First-principles data

Zn$_{9}$Au$_{2}$Ag$_{3}$ (space group C2/m); DFT-r2SCAN; imaginary part of the interband dielectric function at 0.5 eV: 91; imaginary part of the interband dielectric function at 0.75 eV: 68; imaginary part of the interband dielectric function at 1 eV: 54; imaginary part of the interband dielectric function at 1.25 eV: 43; imaginary part of the interband dielectric function at 1.5 eV: 30; imaginary part of the interband dielectric function at 2 eV: 20
C$_{4}$H$_{4}$CoN$_{2}$O$_{6}$V$_{2}$ (space group C2/c); r2SCAN+rVV10; electron m* at 27° relative to [101]: 6.1 m_e; electron effective mass m$_{e}$* along the b direction: 7.2 m_e; electron m* at 8° relative to [10−1]: 10 m_e